{"formula": "TaSiCSn", "sg": "No. 25", "case": "in the unit cell of PbSiCSn", "xc": "DFT (PBEsol)", "R(589 nm) [%]": 39.48, "real part of the complex refractive index at 589 nm": 2.939, "589 nm extinction coefficient": 1.977, "real part of the complex refractive index at 193 nm": 1.357, "193 nm extinction coefficient": 2.175}
{"formula": "MnFe4Pt4Ni", "sg": "P4mm", "xc": "DFT (r2SCAN)", "R(589 nm) [%]": 57.77, "real part of the complex refractive index at 589 nm": 3.652, "589 nm extinction coefficient": 3.598, "real part of the complex refractive index at 193 nm": 1.239, "193 nm extinction coefficient": 1.840}